Computed values

At the r2SCAN + spin-orbit coupling level, Na6HgCl8 (Fm-3m) shows a valence spin splitting of 0.00 meV, a valence spin splitting coefficient α of 0.00 eV Å, a conduction spin splitting of 0.00 meV and a conduction spin splitting coefficient α of 0.00 eV Å.
At the r2SCAN level, Y2IrSe (R-3m) shows a formation energy of -1.40 eV per atom.
At the r2SCAN+U+rVV10 level, Cs2CuCdBr6 (I4/mmm) shows a magnetic moment of 0.00 μB per atom.
According to HSE06, Ag vacancy in La3AgO6 (P2/m) has a transition level above valence band (+3/+2) of 1.20 eV, a transition level below conduction band (+3/+2) of 1.27 eV, a transition level above valence band (0/-1) of 1.51 eV, a transition level below conduction band (0/-1) of 0.96 eV, a transition level above valence band (-1/-3) of 1.82 eV and a transition level below conduction band (-1/-3) of 0.65 eV.
At the r2SCAN+rVV10 level, LiScI4 (C2/m) shows a nearest neighbours (Sc–I) of 2.83 Å and a nearest neighbours (Li–I) of 2.93 Å.
According to HSE06 + spin-orbit coupling, holes in the valence band of Ba2ZrTaS6 (P21/c) has a Seebeck coefficient at 900 K (doping 1e+18 per cm³) of -27 μV/K, a Seebeck coefficient at 900 K (doping 1e+19 per cm³) of -27 μV/K, a Seebeck coefficient at 900 K (doping 1e+20 per cm³) of -28 μV/K and a Seebeck coefficient at 900 K (doping 1e+21 per cm³) of -35 μV/K.
According to r2SCAN, Sc3AsS3 (P21/m) has a shear modulus (Hill average) of 41.90 GPa, a Young's modulus (Hill average) of 107.2 GPa, a Poisson's ratio (Hill average) of 0.279, a longitudinal speed of sound in a polycrystal of 6.224 km/s, a transverse speed of sound in a polycrystal of 3.444 km/s and an elastic Debye temperature of 417.1 K.
According to r2SCAN+rVV10, C3H5CuIN3S (P21/c) has a bulk over shear modulus of 2.88, a longitudinal sound speed of 2.83 km/s, a transverse sound speed of 1.38 km/s, a mean sound speed of 1.55 km/s, a Debye temperature of 195 K and a minimum lattice thermal conductivity of 0.56 W/(m K).
At the r2SCAN level, TaVNiIr (Pmmm) shows a mean interband ε2 from 800 to 2500 nm of 48.
At the r2SCAN+rVV10 level, a C4H14F2N2O10P2U2(10-2) slab (P-1) (OF termination above 2 H) shows a filled surface states above valence top of 0.33 eV and a tensile surface stress averaged over directions of 0.1 N/m.
According to r2SCAN, MoRu7 (P-6m2) has a shear modulus of 196 GPa, a Young's modulus of 490 GPa, a Poisson ratio of 0.25, a density of 12.1 g/cm³, a hydrostatic bulk modulus of 329 GPa and a universal anisotropy index of 0.02.
At the r2SCAN+rVV10 level, ordered Rb0.75K0.25TlCl2 (R-3m) shows an energy above hull of 26 meV/atom, a cohesive energy of 3.18 eV/atom, a density of 4.38 g/cm³ and a formation energy with spin-orbit coupling of -1.678 eV/atom.